Calculated properties

Formula	Space group	Theory	Result
InAlN2	Pna2_1	r2SCAN	volume of the conventional unit cell 203.5 Å³; number of atoms in the cell 16
Ba2ZrSnO6	Fm-3m	SevenNet-l3i5 (machine-learned potential)	unit cell volume (40 atoms) 600.1 Å³
NaAgSc2Te2Se2	P4/mmm	LAK	volume of the unit cell (Z = 1) 200.7 Å³
CaZrO3	I4/mcm	BLYP	volume of the conventional unit cell 277.3 Å³; number of atoms in the cell 20
SrRhCoAs2	I-4m2	HSE06	unit cell volume (10 atoms) 186.4 Å³
PtRh2CoAl4	C2/m	SG4	conventional cell volume 208.3 Å³; number of atoms in the cell 16
TaRu5Si4	P4/mmm	HSEsol	unit cell volume (10 atoms) 126.2 Å³
Bi2S2ICl	Pm	PET-OMat-S+D3(BJ) (machine-learned potential)	cell volume V 182.5 Å³; number of formula units Z 1; volume per atom 30.41 Å³